When RaCo2(PO4)2·H2O [C2, monoclinic] is calculated with r2SCAN+U, the mean net atomic charge of Ra from Bader analysis is 1.74 e, the mean net atomic charge of Co from Bader analysis is 1.45 e, the mean net atomic charge of H from Bader analysis is 0.63 e, the mean net atomic charge of P from Bader analysis is 3.86 e and the mean net atomic charge of O from Bader analysis is -1.51 e. We ran r2SCAN meta-GGA on BaYMgNbO6 [P1] and found that its mean net atomic charge of Ba from Bader analysis is 1.55 e, its mean net atomic charge of Y from Bader analysis is 2.24 e, its mean net atomic charge of Mg from Bader analysis is 1.76 e, its mean net atomic charge of Nb from Bader analysis is 2.81 e and its mean net atomic charge of O from Bader analysis is -1.39 e.